ZrHg3 [Pm-3m] by PBEsol with the coupling to phonons -> Sommerfeld coefficient γ 12.20 mJ/(mol K²)
TcMo2B2 [P4/mbm] by PBEsol with the coupling to phonons -> Sommerfeld coefficient γ 16.82 mJ/(mol K²)
HgAu4Na [F-43m] by PBEsol with the coupling to phonons -> Sommerfeld coefficient γ 4.32 mJ/(mol K²)
ZrThSb [I4/mmm] by PBEsol with the coupling to phonons -> Sommerfeld coefficient γ 6.60 mJ/(mol K²)
LiN [I-4m2] by PBEsol with the coupling to phonons -> Sommerfeld coefficient γ 1.13 mJ/(mol K²)
AgCuBa [P-6m2] by PBEsol with the coupling to phonons -> Sommerfeld coefficient γ 3.58 mJ/(mol K²)
IrPdBe2 [Fm-3m] by PBEsol with the coupling to phonons -> Sommerfeld coefficient γ 2.31 mJ/(mol K²)
AgS2 [Pa-3] by PBEsol with the coupling to phonons -> Sommerfeld coefficient γ 5.07 mJ/(mol K²)
Au4Lu [I4/m] by PBEsol with the coupling to phonons -> Sommerfeld coefficient γ 3.81 mJ/(mol K²)
LaAuSb2 [P4/nmm] by PBEsol with the coupling to phonons -> Sommerfeld coefficient γ 6.66 mJ/(mol K²)
Rh6BiSbAs3 [P-6m2] by PBEsol with the coupling to phonons -> Sommerfeld coefficient γ 17.71 mJ/(mol K²)
ZrLu2Sb2 [P4/nmm] by PBEsol with the coupling to phonons -> Sommerfeld coefficient γ 6.33 mJ/(mol K²)